First-principles data

| formula | space group | method | density of states at the Fermi energy [per eV per atom] |
|---|---|---|---|
| rhombohedral V3Br8 | R-3m | r²SCAN+U+rVV10 | 0.58 |
| Y3ScNi8 | R3m | r2SCAN | 0.45 |
| tetragonal MnFeCo2 | P4/mmm | r2SCAN | 0.32 |
| tetragonal CrNi9Cu2 | P4/mmm | r2SCAN | 0.72 |
| tetragonal ZnZr8N4 | I4/m | r2SCAN | 0.59 |
| orthorhombic Y3Zn9Si2 | Immm | r2SCAN | 0.31 |
| Ti2AuZn | Pmmm | r2SCAN | 0.64 |
| monoclinic La6GeSb2S3 | C2/m | r²SCAN+rVV10 | 0.37 |
| La2Zn4InAl3 | P-4m2 | r2SCAN | 0.29 |
| orthorhombic Y2Ga4Al3 | Cmce | r2SCAN | 0.31 |
| cubic Fe15Co | Pm-3m | r2SCAN | 0.70 |
| orthorhombic Li8Nd7Ge10 | Cmmm | r2SCAN | 0.15 |
| tetragonal Rh5Cu2GaB2 | P4/mbm | r2SCAN | 0.50 |
| monoclinic K2LiPt2O6 | C2/m | r2SCAN | 0.48 |
| orthorhombic AgMnCrS4 | Imma | r2SCAN | 0.13 |
| ScHfNi10 | Pmmm | r2SCAN | 0.71 |